DFT results

crystal; space group; case; theory; remark; formation energy [eV per atom]; experiment
Ra3CoN3; P63/m; -; r²SCAN; -; -0.45; -
Al₃Ru₄Nb; Cmmm, #65; -; PET-MAD-S 1.6 (machine-learned potential); -; -0.72; -
CuPtY; Cmcm, #63; -; r²SCAN; -; -0.86; -
AgZn2AlTe4; I-42m; -; r2SCAN+rVV10; -; -0.46; -
Ni₇Ca₃Ge₂; R3̄m, #166; -; LAK; doubtful: it includes the strain energy of another functional's geometry; -0.19; -
AuAgLa; Immm, #71; -; r²SCAN; -; -0.61; -
C₁₄H₈Se₂; P2₁/c, #14; -; r2SCAN+rVV10; -; 0.10; -
CuAg₄Te₃Se₈; C2/m, #12; -; r²SCAN; -; -0.01; -
Ba4Sn3SbO12; Im-3m; -; GGA-PBEsol; -; -2.25; -
SnGe5Si2; P3m1; -; SCAN; doubtful: it includes the strain energy of another functional's geometry; 0.07; -
TlCl; Pm3̄m, #221; -; r2SCAN+rVV10; -; -1.21; formation enthalpy -204.1 kJ/mol (298 K)
V₂FeO₆; P2₁/c, #14; -; r2SCAN+U; -; -2.18; V2FeO6 (phase not stated): formation enthalpy -1899 kJ/mol, or -2.187 eV/atom (298 K)
V₂Ni₃O₈; P1̄, #2; -; vdW-DF-cx; doubtful: it includes the strain energy of another functional's geometry; -1.71; -
NbMo₂WSe₈; P3m1, #156; -; r2SCAN+D3(BJ); -; -0.76; -
Al₂Ni₃Co; P2/m, #10; -; r²SCAN; doubtful; -0.42; -
WVSi₂; Pm, #6; -; r²SCAN; -; -0.37; -
Fe2PdPt; Cmmm; -; r²SCAN; -; -0.24; -
Sc₂Te₀.₃₁₂Se₂.₆₈₈; Fddd, #70; statistically disordered mixed crystal; r2SCAN+rVV10; -; -1.91; -
GaZn₆Au₅; Cmmm, #65; -; r²SCAN; -; -0.15; -
InTi₈; I4/mmm, #139; -; GGA-PBEsol; -; -0.06; -
GaMn₄; I4/m, #87; -; r²SCAN; doubtful: it includes the strain energy of another functional's geometry; 0.36; -
Y₂LaAs₂; P4/mbm, #127; -; r2SCAN+rVV10; -; -1.35; -
Al₃C₂; C2/c, #15; -; r²SCAN; -; -0.17; -
VCa₂N₃; C2/c, #15; -; r²SCAN; -; -1.41; -